Computed values

Sc3FeSi3 in C2/m
functional: DFT (r2SCAN)
energy above the hull (EAH): 2 meV per atom
atomisation energy per atom: 5.16 eV atom⁻¹
Fermi-level density of states: 0.46 per eV per atom
band-structure Sommerfeld coefficient γ<sub>band</sub>: 7.63 mJ/(mol K²)
crystal density: 3.86 g/cm³

Ag1 Ba1 Mg1 Pd1 in R3m, no. 160
functional: DFT (r2SCAN)
energy above the hull (EAH): 59 meV per atom
atomisation energy per atom: 3.11 eV atom⁻¹
Fermi-level density of states: 0.34 per eV per atom
band-structure Sommerfeld coefficient γ<sub>band</sub>: 3.20 mJ/(mol K²)
crystal density: 5.83 g/cm³

BaRhPtIn2 in P4/nmm
functional: DFT (r2SCAN)
energy above the hull (EAH): 27 meV per atom
atomisation energy per atom: 4.27 eV atom⁻¹
Fermi-level density of states: 0.45 per eV per atom
band-structure Sommerfeld coefficient γ<sub>band</sub>: 5.30 mJ/(mol K²)
crystal density: 9.21 g/cm³
SOC-corrected formation energy: -0.660 eV atom⁻¹

Cr1 F6 Mo1 in R-3, no. 148
functional: r²SCAN+U
phonon entropy S<sub>ph</sub>(50 K): 10.4 J/(mol K)
phonon entropy S<sub>ph</sub>(100 K): 41.6 J/(mol K)
phonon entropy S<sub>ph</sub>(200 K): 112.8 J/(mol K)
phonon entropy S<sub>ph</sub>(298 K): 172.0 J/(mol K)
phonon entropy S<sub>ph</sub>(600 K): 296.0 J/(mol K)
phonon entropy S<sub>ph</sub>(1000 K): 393.6 J/(mol K)

Ca3 Ga5 in Cmcm, no. 63
functional: DFT (r2SCAN)
energy above the hull (EAH): 0.0 meV per atom
atomisation energy per atom: 3.14 eV atom⁻¹
Fermi-level density of states: 0.24 per eV per atom
band-structure Sommerfeld coefficient γ<sub>band</sub>: 4.48 mJ/(mol K²)
crystal density: 4.40 g/cm³

powellite (calcium molybdenum oxide) (CaMoO4)
functional: r²SCAN, harmonic, at constant volume
lattice specific heat at 298 K in the harmonic approximation (r2SCAN): 112.2 J/(mol K)
measured: heat capacity = 114.3 J/(mol K) (single crystal, 298 K)

β-nickel monoaluminide (NiAl)
functional: PBEsol+DMFT
Sommerfeld constant: 2.002 mJ/(mol K²)

Co1 Nb4 Se8 in P6<sub>3</sub>/mmc, no. 194
functional: DFT (r2SCAN)
energy above the hull (EAH): 0.0 meV per atom
atomisation energy per atom: 4.85 eV atom⁻¹
Fermi-level density of states: 0.31 per eV per atom
band-structure Sommerfeld coefficient γ<sub>band</sub>: 9.4 mJ/(mol K²)
crystal density: 6.63 g/cm³

Hf2Pt2CuZn in Ibam
functional: DFT (r2SCAN)
energy above the hull (EAH): 55 meV per atom
atomisation energy per atom: 5.72 eV atom⁻¹
Fermi-level density of states: 0.41 per eV per atom
band-structure Sommerfeld coefficient γ<sub>band</sub>: 5.88 mJ/(mol K²)
crystal density: 14.31 g/cm³
SOC-corrected formation energy: -0.810 eV atom⁻¹

amorphous Al45B27Si23Ba5 oxide
functional: r²SCAN+rVV10
remark: a learned potential made the glass; the cells have voids
lattice vibrational entropy at 300 K: 1.74 k_B per atom
vibrational zero-point energy: 103 meV per atom

La2 Mg1 N1 in R3m, no. 160
functional: r²SCAN+rVV10
energy above the hull (EAH): 103 meV per atom
atomisation energy per atom: 4.54 eV atom⁻¹
Fermi-level density of states: 0.37 per eV per atom
band-structure Sommerfeld coefficient γ<sub>band</sub>: 3.52 mJ/(mol K²)
crystal density: 5.04 g/cm³

MnCoAl in P4/nmm
functional: PBEsol+DMFT
Sommerfeld constant: 32.34 mJ/(mol K²)

P1 Sc2 Se1 in P4/mmm, no. 123
functional: PET-OMAD-S (machine-learned potential)
third-law entropy at 298.15 K: 108.76 J/(mol K)

Fe1 Sb1 Te1 in Pmn2<sub>1</sub>, no. 31
functional: DFT (r2SCAN)
energy above the hull (EAH): 78 meV per atom
atomisation energy per atom: 3.17 eV atom⁻¹
Fermi-level density of states: 0.13 per eV per atom
band-structure Sommerfeld coefficient γ<sub>band</sub>: 0.90 mJ/(mol K²)
crystal density: 7.91 g/cm³
SOC-corrected formation energy: -0.006 eV atom⁻¹
measured: Fe1 Sb1 Te1 (arsenopyrite type, P21/c): density = 7.97 g/cm³ (298 K, X-ray density)

HfTaNbMo3 in Cmm2
functional: PBEsol+DMFT
Sommerfeld constant: 14.832 mJ/(mol K²)

Al1 Cu3 Ni1 in Cm, no. 8
functional: PBEsol+DMFT
Sommerfeld constant: 11.010 mJ/(mol K²)

chromium titanium aluminium carbide (TiCr2AlC2) in P6<sub>3</sub>/mmc, no. 194, strained +1.12% in shear between [11-20] and [0001]
functional: PBEsol+DMFT
Sommerfeld constant: 17.502 mJ/(mol K²)

Cu1 Ti2 in I4/mmm, no. 139
functional: r²SCAN, harmonic
upper-to-lower edge frequency ratio of the lowest phonon band gap (r2SCAN, 1 if no gap): 1
r2SCAN zero-point vibrational energy: 35.4 meV per atom
vibrational entropy S<sub>vib</sub> at 298 K (r2SCAN): 90.9 J/(mol K)

Ge4 Ir3 Ti1 Y2 in P-4m2, no. 115
functional: DFT (r2SCAN)
energy above the hull (EAH): 88 meV per atom
atomisation energy per atom: 5.79 eV atom⁻¹
Fermi-level density of states: 0.58 per eV per atom
band-structure Sommerfeld coefficient γ<sub>band</sub>: 13.7 mJ/(mol K²)
crystal density: 10.03 g/cm³
SOC-corrected formation energy: -0.800 eV atom⁻¹

Ir1 Ni8 S8 in Fm-3m, no. 225
functional: DFT (r2SCAN)
energy above the hull (EAH): 0.0 meV per atom
atomisation energy per atom: 4.47 eV atom⁻¹
Fermi-level density of states: 0.67 per eV per atom
band-structure Sommerfeld coefficient γ<sub>band</sub>: 26.7 mJ/(mol K²)
crystal density: 6.15 g/cm³
SOC-corrected formation energy: -0.468 eV atom⁻¹

Ag1 Al1 Cu2 S4 in I-42m, no. 121
functional: DFT-PBEsol
minimum optical phonon frequency ω<sub>min</sub> at the Γ point (imaginary modes negative): 63.53 cm^-1
orientation-averaged linear thermal expansion coefficient α<sub>L</sub>(300 K): 4.619 ppm/°C
Grüneisen γ(300 K): 0.585
heat capacity C<sub>p</sub> at 300 K: 182.96 J/(mol K)
third-law entropy at 298.15 K: 246.96 J/(mol K)

C2 P1 Se1 Ti4 in P-6m2, no. 187
functional: PBEsol+DMFT
Sommerfeld constant: 8.272 mJ/(mol K²)

amorphous hafnium lanthanum aluminum zirconium oxynitride (Hf<sub>0.37</sub>La<sub>0.31</sub>Al<sub>0.25</sub>Zr<sub>0.07</sub>O<sub>1.209</sub>N<sub>0.341</sub>)
functional: r²SCAN+rVV10
remark: a learned potential made the glass
lattice vibrational entropy at 300 K: 2.51 k_B per atom
vibrational zero-point energy: 67.2 meV per atom

TiNbGa2 in P4/mmm
functional: DFT (r2SCAN)
energy above the hull (EAH): 42 meV per atom
atomisation energy per atom: 4.64 eV atom⁻¹
Fermi-level density of states: 0.44 per eV per atom
band-structure Sommerfeld coefficient γ<sub>band</sub>: 4.16 mJ/(mol K²)
crystal density: 7.35 g/cm³

GaAl3PSb3 in Pm
functional: PET-OMAD-S (machine-learned potential)
minimum optical phonon frequency ω<sub>min</sub> at the Γ point (imaginary modes negative): 54.17 cm^-1
orientation-averaged linear thermal expansion coefficient α<sub>L</sub>(300 K): 5.153 ppm/°C
Grüneisen γ(300 K): 0.612
heat capacity C<sub>p</sub> at 300 K: 181.52 J/(mol K)
third-law entropy at 298.15 K: 253.52 J/(mol K)

Co1 Ni4 Pt3 in P4/mmm, no. 123
functional: PBEsol+DMFT
Sommerfeld constant: 110.64 mJ/(mol K²)

Al1 Sb1 Te1 Zn1 in R3m, no. 160
functional: r²SCAN+rVV10, harmonic, at constant volume
lattice specific heat at 298 K in the harmonic approximation (r2SCAN): 93.2 J/(mol K)

As2 Ni2 O8 Sr1 in R-3, no. 148
functional: r²SCAN+U
phonon entropy S<sub>ph</sub>(50 K): 22 J/(mol K)
phonon entropy S<sub>ph</sub>(100 K): 73 J/(mol K)
phonon entropy S<sub>ph</sub>(200 K): 177 J/(mol K)
phonon entropy S<sub>ph</sub>(298 K): 264 J/(mol K)
phonon entropy S<sub>ph</sub>(600 K): 455 J/(mol K)
phonon entropy S<sub>ph</sub>(1000 K): 611 J/(mol K)

Cu1 Ru1 Sc2 in P4/mmm, no. 123
functional: DFT (r2SCAN)
energy above the hull (EAH): 24 meV per atom
atomisation energy per atom: 5.03 eV atom⁻¹
Fermi-level density of states: 0.51 per eV per atom
band-structure Sommerfeld coefficient γ<sub>band</sub>: 4.84 mJ/(mol K²)
crystal density: 6.39 g/cm³

CuSn with Ga on 2 of 10 Sn sites
functional: DFT (r2SCAN)
volume change vs. the unreacted elements: -4.33 %
heat of formation: -0.0377 eV/atom
energy relative to competing phases: 0.029 eV/atom

SrLa2Ru in P-3m1
functional: DFT (r2SCAN)
energy above the hull (EAH): 64 meV per atom
atomisation energy per atom: 4.16 eV atom⁻¹
Fermi-level density of states: 0.65 per eV per atom
band-structure Sommerfeld coefficient γ<sub>band</sub>: 6.16 mJ/(mol K²)
crystal density: 5.10 g/cm³

Ga2 Pd1 Pt3 Y2 in P3m1, no. 156
functional: PBEsol+DMFT
Sommerfeld constant: 9.280 mJ/(mol K²)